Simulation summary

Cs3HIF (P21/m) by r2SCAN+rVV10 -> energy above the hull (EAH) 38 meV atom⁻¹, cohesive energy 2.80 eV atom⁻¹, theoretical density 4.02 g/cm³, ΔH$_f$ (incl. SOC) -1.632 eV atom⁻¹